Computed values

Crystal, Symmetry, Case, Theory, Result
C₉H₁₀N₄S₂, P-1, "N vacancy (VN), 2i site at (0.39, 0.29, 0.87)", r2SCAN+rVV10 with HSE06 band edges, unpaired-spin count for q = +1 0.00; unpaired-spin count for q = 0 1; unpaired-spin count for q = -1 0.00
KSnBr₃ (potassium tin tribromide), Cmcm, -, r2SCAN+rVV10, "electron density-of-states effective mass 1.1 m0; 300 K effective density of conduction-band states NC 2.7e+19 per cm³; energy separation to the next conduction band 0.00 eV; hole effective mass 0.61 m0; m*_DOS,h 0.98 m0; VB effective density of states at room temperature 2.4e+19 per cm³"